Computed values

## monoclinic Y2Ge2O7 (yttrium digermanate) (space group C2/m), p-type carriers
HSE06+SOC results
Seebeck coefficient at 600 K (doping 1e+18 per cm³): 789 μV/K
Seebeck coefficient at 600 K (doping 1e+19 per cm³): 591 μV/K
Seebeck coefficient at 600 K (doping 1e+20 per cm³): 393 μV/K
Seebeck coefficient at 600 K (doping 1e+21 per cm³): 202 μV/K

## monoclinic Hf3N4 (trihafnium tetranitride) (space group C2/m), CB electrons
HSE06+SOC results
highest power factor over relaxation time (300 K): 7.9 ×10¹⁰ W/(m K² s)
highest power factor over relaxation time (600 K): 18 ×10¹⁰ W/(m K² s)
highest power factor over relaxation time (900 K): 30 ×10¹⁰ W/(m K² s)

## Ni2In3(01-11)/TmNiSb(110) junction
r2SCAN+rVV10 results
remark: this method failed a lab check: work of separation
work of separation: 1.86 J/m²

## Zr5Pd4Zn (space group P4/mmm)
r2SCAN results
field gradient Vzz (Zn): 0.77 ×10²¹ V/m²
field gradient's asymmetry (Zn): 0.00
quadrupole coupling size (Zn): 2.26 MHz
highest NQR line (Zn): 0.677 MHz

## orthorhombic Ba2HfSeS3 (space group Immm)
r2SCAN and r2SCAN+rVV10 results
static dielectric constant: 42.6

## trigonal Y6ZnGe2S14 (space group P3)
r2SCAN results
mean Bader basin volume (Y): 14.5 Å³
mean Bader basin volume (Zn): 10.9 Å³
mean Bader basin volume (Ge): 11.8 Å³
mean Bader basin volume (S): 26.1 Å³

## CrMnSb2 (space group P-3m1)
r2SCAN results
log moment slope with log volume: 0.60
hydrostatic bulk modulus: 66.3 GPa

## monoclinic CaInI3 (space group P21/m)
HSE06 results
mean electron effective mass: 0.61 m_e